DFT results

[HSE06] amorphous Ta2O5, interstitial N, mean over sites (remark: this method failed its lab check; a learned potential made the glass): Anderson effective correlation energy U for the 0 charge state = 0.63 eV, Anderson effective correlation energy U for the -1 charge state = 0.26 eV, Anderson effective correlation energy U for the -2 charge state = -0.93 eV
[HSE06] amorphous TeO2, interstitial Cl, mean over sites (remark: this method failed its lab check; a learned potential made the glass; only 3 of 6 sites gave a value): Anderson effective correlation energy U for the 0 charge state = -1.05 eV
[HSE06] a-O0.6La0.4, interstitial titanium, average over sites (remark: this method failed its lab check; a learned potential made the glass): Anderson effective correlation energy U for the +3 charge state = 0.03 eV
[HSE06] a-O0.6Al0.4, interstitial chlorine, average over sites (remark: this method failed its lab check; a learned potential made the glass): Anderson effective correlation energy U for the 0 charge state = -0.65 eV
[HSE06] amorphous Si3N4, electrons trapped by the film itself, mean over sites (remark: this method failed its lab check in oxides; a learned potential made the glass): Anderson effective correlation energy U for the -1 charge state = -0.03 eV
[HSE06] amorphous Zr2Al2O7, Ge on Al's site, mean over sites (remark: this method failed its lab check; a learned potential made the glass): Anderson effective correlation energy U for the 0 charge state = -1.43 eV